Crystal & Symmetry & Functional & Calculated band gap with spin-orbit coupling [eV] \\
\hline
Bi24V2O41 & C2 & HSE06 & 2.57 \\
IrVTaTi & Pmmm, #47 & r²SCAN & 0.00 \\